Computed values

rubidium ferrite (RbFeO₂) [I4̄2d, #122]; PBE; unit cell volume (Z = 4): 276.0 Å³
PbSiC₂ [P4̄m2, #115]; PET-OMAD-S (machine-learned potential); volume of the unit cell: 55.04 Å³; number of formula units Z: 1